r2SCAN+U+rVV10 gives TiMnRbCl₆ [C2/c] a minimum titanium–chlorine bond distance d_min of 2.43 Å, a minimum manganese–chlorine bond distance d_min of 2.51 Å and a minimum rubidium–chlorine bond distance d_min of 3.23 Å.
r2SCAN+rVV10 shifted to the HSE06 gap predicts that Zn₂CaCs₂S₄ [C2/m] has a static refractive index n(0) of 2.10, a high-frequency dielectric constant of 4.42, a refractive index n (λ = 589 nm) of 2.18, a long-wavelength birefringence of 0.053, a birefringence value (Δn) at λ = 589 nm of 0.059 and an Abbe number of 21.
r2SCAN+rVV10 gives the GeSe monolayer/Zn(0001) interface an ideal work of separation (unrelaxed) of 0.587 J/m2, an interlayer distance of 3.00 Å, a WF of the contact of 4.251 eV and a vacuum level shift on adding the 2D layer of -0.097 eV.
r²SCAN predicts that Zn₆Pd₅Mg [Immm] has an imaginary part of the interband dielectric function at 3 eV of 8.0 and an imaginary part of the interband dielectric function at 5 eV of 6.5.
r²SCAN predicts that Zr₃Tl₃LiS₈ [R3̄m] has an energy above hull (E_hull) of 45 meV/atom, a cohesive energy of 4.60 eV per atom, a crystal density of 5.22 g/cm3 and a ΔE_f with SOC of -1.337 eV per atom.
r2SCAN+rVV10 predicts that the (10-2) surface of CsAsTe2 [P21/c] has a surface energy σ of 0.22 J/m2.
r²SCAN gives RhMn₃ [Immm] a mean atomic volume of 14.0 Å³ per atom.
r2SCAN+rVV10 with HSE06 band edges gives Te on Sn's site in Ba5SnTe6 [C2/m] (in the growth that favours it most) (remark: further charges may be stable) a defect formation energy E^f for a mid-gap Fermi level of 1.35 eV.
r2SCAN + SOC predicts that electrons in Pb2(SeO4)F2 [C2/c] has a maximum PF/τ at room temperature of 13 ×10¹⁰ W/(m K² s), a maximum PF/τ at 600 K of 28 ×10¹⁰ W/(m K² s) and a maximum PF/τ at 900 K of 36 ×10¹⁰ W/(m K² s).
r²SCAN gives V₂CaO₆ [C2/m] a shear modulus of 43 GPa and an elastic modulus (E) of 106 GPa.
vdW-DF predicts that TiZnF₆ [Fm3̄m] has a calculated minimum direct band gap of 4.481 eV.
r²SCAN gives PtLaRbO₃ [C2/m] an energy above hull (E_hull) of 28 meV/atom, a cohesive energy of 5.29 eV per atom, a crystal density of 7.54 g/cm3 and a ΔE_f with SOC of -2.139 eV per atom.
r²SCAN predicts that ZnMg₅Sb₄ [P3m1] has a crystal density of 4.41 g/cm3, an energy relative to the most stable decomposition products of 24 meV/atom and a cohesive energy of 2.43 eV per atom.
r²SCAN gives Ti₄PAsBiSb [P2/m] (+3% biaxial strain in the (001) plane) an average DOS within approximately ±0.2 eV of the Fermi level of 0.615 states/eV per atom, an energy relative to the unstrained structure of 16.86 meV/atom and an average in-plane normal stress (+ tensile, − compressive) of 4.598 GPa.
HSE06+D3 gives a two-dimensional (2D) nanosheet of SnInSe₃ [P3̄1m] (1 layer) a cleavage energy E_cl of 0.18 J/m2.
r²SCAN gives MgZrPtAu [F-43m] a N(E_F) including spin-orbit coupling of 0.53 per eV per atom.